| compound | space group | theory | result | experiment |
|---|---|---|---|---|
| tetragonal MnRuSe2 | P-4m2, #115 | r2SCAN+rVV10 | energy above the ground-state hull 312 meV/atom; energy of cohesion 4.25 eV/atom; DOS at the Fermi level 0.39 per eV per atom; band value of the electronic specific heat coefficient 3.68 mJ/(mol K²); ρ_calc 6.38 g/cm³ | - |
| orthorhombic La2Co2GaC | Immm, #71 | r2SCAN | energy above the ground-state hull 0.0 meV/atom; energy of cohesion 4.98 eV/atom; DOS at the Fermi level 0.54 per eV per atom; band value of the electronic specific heat coefficient 7.68 mJ/(mol K²); ρ_calc 6.99 g/cm³ | - |
| tetragonal MgSnSb2 | I-42d, #122 | r2SCAN+rVV10 | constant-volume heat capacity (Cv, 50 K) 40.4 J/(mol K); constant-volume heat capacity (Cv, 100 K) 69.2 J/(mol K); constant-volume heat capacity (Cv, 200 K) 89.6 J/(mol K); constant-volume heat capacity (Cv, 298 K) 94.8 J/(mol K); constant-volume heat capacity (Cv, 600 K) 98.4 J/(mol K); constant-volume heat capacity (Cv, 1000 K) 99.2 J/(mol K) | - |
| rhombohedral SrPdZn2 | R3m, #160 | r2SCAN | energy above the ground-state hull 10 meV/atom; energy of cohesion 2.69 eV/atom; DOS at the Fermi level 0.47 per eV per atom; band value of the electronic specific heat coefficient 4.44 mJ/(mol K²); ρ_calc 5.98 g/cm³ | - |
| K2Tl3OsO6 | C2/m | r2SCAN | energy above the ground-state hull 19 meV/atom; energy of cohesion 3.95 eV/atom; DOS at the Fermi level 0.21 per eV per atom; band value of the electronic specific heat coefficient 6.0 mJ/(mol K²); ρ_calc 7.79 g/cm³; DFT+SOC formation energy -1.163 eV/atom | - |
| ZrRhSb | F-43m | PBEsol | lowest ω_opt(Γ) (< 0 if imaginary) 187.5 cm-1; coefficient of linear expansion at 300 K averaged over the three principal axes 6.909 ppm/°C; macroscopic Grüneisen parameter at 300 K 1.646; Cp (300 K) 71.37 J/(mol K); S(298.15 K) 96.69 J/(mol K) | - |
| tetragonal Ti2Cu | I4/mmm, #139 | r2SCAN | constant-volume heat capacity (Cv, 50 K) 16.8 J/(mol K); constant-volume heat capacity (Cv, 100 K) 42.3 J/(mol K); constant-volume heat capacity (Cv, 200 K) 63.3 J/(mol K); constant-volume heat capacity (Cv, 298 K) 69.3 J/(mol K); constant-volume heat capacity (Cv, 600 K) 73.5 J/(mol K); constant-volume heat capacity (Cv, 1000 K) 74.4 J/(mol K) | - |
| V6W5Mo | Immm | PBEsol+DMFT | electronic specific heat coefficient 24.83 mJ/(mol K²) | - |
| Ni9S8 | Fm-3m | r2SCAN | energy above the ground-state hull 26 meV/atom; energy of cohesion 4.30 eV/atom; DOS at the Fermi level 0.74 per eV per atom; band value of the electronic specific heat coefficient 29.6 mJ/(mol K²); ρ_calc 5.20 g/cm³ | Ni9S8 (godlevskite, C222): density = 5.273 g/cm³ (calculated from X-ray cell) |
| Sr3MnTi2O9 | P-3m1 | r2SCAN+U | vibrational entropy S_vib at T = 50 K 16 J/(mol K); vibrational entropy S_vib at T = 100 K 72 J/(mol K); vibrational entropy S_vib at T = 200 K 200 J/(mol K); vibrational entropy S_vib at T = 298 K 308 J/(mol K); vibrational entropy S_vib at T = 600 K 536 J/(mol K); vibrational entropy S_vib at T = 1000 K 718 J/(mol K) | - |
| orthorhombic Ca3Pd2Al3 | Pnma, #62 | r2SCAN | energy above the ground-state hull 52 meV/atom; energy of cohesion 3.76 eV/atom; DOS at the Fermi level 0.48 per eV per atom; band value of the electronic specific heat coefficient 8.96 mJ/(mol K²); ρ_calc 3.79 g/cm³ | - |
| Mg3Ni20P6 | Fm-3m | r2SCAN | energy above the ground-state hull 0.0 meV/atom; energy of cohesion 4.56 eV/atom; DOS at the Fermi level 0.17 per eV per atom; band value of the electronic specific heat coefficient 11.9 mJ/(mol K²); ρ_calc 7.15 g/cm³ | - |